DFT (r2SCAN) gives K2Li4S3 (I4/mmm) a unit cell volume (18 atoms) of 349.7 Å³.
DFT (r2SCAN) gives Hf3ZrMn2 (P4/mmm) a volume of the unit cell of 118.1 Å³ and a number of formula units Z of 1.
PET-OMat-S (machine-learned potential) predicts that InAl3N4 (P-6m2) has a volume of the conventional unit cell of 92.27 Å³ and a number of formula units Z of 1.
DFT (r2SCAN) gives FeP2O7 (P21) a unit cell volume (Z = 2) of 245.4 Å³.
DFT (r2SCAN) gives Ga3AlPSb3 (P3m1) a unit cell volume of 212.7 Å³ and a number of formula units Z of 1.
DFT (r2SCAN) predicts that Cu9Te (P4/nmm) has a unit cell volume (Z = 2) of 275.2 Å³.
r2SCAN+D3(BJ) predicts that CuAgSe4O10 (P-1) has a unit cell volume of 232.6 Å³ and a number of formula units Z of 1.
DFT (PBEsol) gives Y3Sc2AlN6 (Pmm2) a volume of the conventional unit cell of 148.5 Å³, a number of formula units Z of 1 and a volume per atom of 12.38 Å³.
SevenNet-l3i5+D3(BJ) (machine-learned potential) gives PbSiP2 (P3m1) a unit-cell volume (4 atoms) of 98.84 Å³ and a volume per atom of 24.71 Å³.
DFT (r2SCAN) gives Sn3PbS3Se (Cm) a unit-cell volume of 422.7 Å³ and a number of formula units Z of 2.
DFT-LDA predicts that NaN3 (P4/mmm) has a unit cell volume (4 atoms) of 49.75 Å³.
EAM (force field) gives Co2PdNi2 (I4mm) a cell volume of 119.0 Å³, a number of formula units Z of 2 and a volume per atom of 11.90 Å³.
OFR2 gives LuWF6 (Fm-3m) a volume of the unit cell of 575.6 Å³ and a number of formula units Z of 4.
DFT (r2SCAN) predicts that Mn2PtCu (F222) (remark: not the ground state) has a volume of the conventional unit cell of 226.8 Å³ and a number of atoms in the cell of 16.
SevenNet-0 (machine-learned potential) predicts that VSnO4 (Cmmm) has a volume of the conventional unit cell (12 atoms) of 137.2 Å³.
r2SCANh gives La8YCu7O24 (Pm-3m) a unit cell volume (Z = 1) of 470.0 Å³.
DFT (r2SCAN) gives ZrSc2Ir6Co3 (C2/m) a unit cell volume of 355.0 Å³ and a number of formula units Z of 2.
SevenNet-l3i5 (machine-learned potential) gives InAuSb2 (P3m1) (remark: doubtful: it relaxed to a cell whose proportions differ from the given one's by over 8%) a volume of the unit cell of 134.5 Å³ and a number of formula units Z of 1.
DFT (r2SCAN) predicts that CaCu2Te2 (P-3m1) has a volume of the conventional unit cell of 119.0 Å³, a number of atoms in the cell of 5 and a volume per atom of 23.81 Å³.
MACE-MPA-0+D3(BJ) (machine-learned potential) gives BaAl2PbO6 (R-3) a volume of the conventional unit cell (hexagonal axes, Z = 3) of 454.0 Å³.
DFT (PBEsol) predicts that Sn2CSi5 (P-42m) has a cell volume V of 160.1 Å³, a number of formula units Z of 1 and a volume per atom of 20.01 Å³.
r2SCAN+D3(BJ)-ATM predicts that Ca2SbN3 (C2/c) has a conventional cell volume of 377.8 Å³ and a number of formula units Z of 4.
DFT (PBEsol) predicts that tetragonal BaTiO3 (P4mm) has a unit cell volume (5 atoms) of 63.76 Å³ and a volume per atom of 12.75 Å³.
DFT (r2SCAN) predicts that TiMoMn4 (F-43m) has a unit cell volume of 335.0 Å³ and a number of formula units Z of 4.